Computed values

Within r2SCAN+rVV10, Sr2TiFeO6 (space group P4/mmm) (remark: doubtful) is found to have a magnetic moment of 3.99 μB per formula unit.
Mn2SeTe (space group No. 21) was studied in DFT-PBE, where its magnetic moment equals 0.00 μB per formula unit.
Within DFT-r2SCAN, Ga4Ni2Er3 (space group No. 12) (remark: 4f moments left out) is found to have a magnetic moment of 0.00 μB per formula unit.
Within DFT-r2SCAN, GaIrTm (space group No. 62) (remark: 4f moments left out) is found to have a magnetic moment of 0.00 μB per formula unit.
Within r2SCAN+rVV10, Ba2NiH4 (space group Pnma) is found to have a magnetic moment of 0.00 μB per formula unit.
MnKCl2F2 (space group No. 123) was studied in r2SCAN+U, where its magnetic moment equals 4.00 μB per formula unit.
TiSnS3 (space group Pnma) was studied in DFT-PBEsol, where its magnetic moment equals 0.00 μB per formula unit.
Within DFT-r2SCAN, BaPdPb (space group Pnma) is found to have a magnetic moment of 0.00 μB per formula unit.
Sn2In3Ag4 (space group No. 194) was studied in DFT-r2SCAN, where its magnetic moment equals 0.00 μB per formula unit.
Zn4Te3S (space group Pmn21) was studied in HSEsol, where its magnetic moment equals 0.00 μB per formula unit.
L12 PtCo3 was studied in r2SCAN+SOC, where its magnetic moment equals 6.29 μB per formula unit.
NiCoWFe (space group No. 67) was studied in LAK (remark: another spin order may be lower), where its magnetic moment equals 2.59 μB per formula unit.
Within r2SCAN+rVV10, anti-Ruddlesden–Popper Ca4As2O is found to have a magnetic moment of 0.00 μB per formula unit.
Within r2SCAN+rVV10, Mn2Co2TeSe3 (space group No. 164) (remark: the magnetic order is undecided) is found to have a magnetic moment of 10.0 μB per formula unit.
Within DFT-r2SCAN, Zn2GdLaSb2O2 (space group No. 99) is found to have a magnetic moment of 0.00 μB per formula unit.
Within HSE06+D3, CuSi2P3 (space group No. 36) is found to have a magnetic moment of 0.00 μB per formula unit.
V3InN4 (space group Pm-3m) was studied in DFT (LDA) (remark: not the ground state), where its magnetic moment equals 2.64 μB per formula unit.
Within HSEsol, TmRbO2 (space group No. 166) (remark: other calculations of this phase find no net moment) is found to have a magnetic moment of 2.0 μB per formula unit.
Fe2Ga2Ge3 (space group P-4m2) was studied in DFT-r2SCAN, where its magnetic moment equals 4.28 μB per formula unit.
Within PBEsol+SOC, monoclinic wolframite-type CuWO4 (space group P2/c) (remark: not the ground state) is found to have a magnetic moment of 0.97 μB per formula unit.
Within DFT-r2SCAN, Ni2CuGe3 (space group Cmmm) is found to have a magnetic moment of 0.00 μB per formula unit.
Within DFT (LDA), VBiTe4 (space group No. 187) (remark: another spin order may be lower) is found to have a magnetic moment of 0.75 μB per formula unit.
Within r2SCAN+rVV10, KGaBiSb3 (space group Pnma) is found to have a magnetic moment of 0.00 μB per formula unit.
Within PBE+D3(BJ), ReWS2Se2 (space group No. 187) is found to have a magnetic moment of 0.47 μB per formula unit.
Within DFT-HSE06, MoCaBa2O6 (space group No. 225) is found to have a magnetic moment of 0.00 μB per formula unit.
Sn4Ni8ScTm3 (space group No. 221) was studied in DFT-r2SCAN (remark: 4f moments left out), where its magnetic moment equals 0.00 μB per formula unit.
Within r2SCAN+rVV10, Ag2PdCl4 (space group Cmce) is found to have a magnetic moment of 0.00 μB per formula unit.
CrCuSe2 (space group No. 160) was studied in vdW-DF2 (remark: other calculations of this phase find no net moment), where its magnetic moment equals 3.00 μB per formula unit.
Within r2SCAN+rVV10, Li2CaHf2N4 (space group R-3m) is found to have a magnetic moment of 0.00 μB per formula unit.
Within HSE03, BaCu2GeO4 (space group No. 164) (remark: another spin order may be lower) is found to have a magnetic moment of 0.77 μB per formula unit.
CrSrO4 (space group No. 141) was studied in DFT-PBE, where its magnetic moment equals 0.00 μB per formula unit.
Hf2TiO6 (space group Pbcn) was studied in r2SCAN+U, where its magnetic moment equals 0.00 μB per formula unit.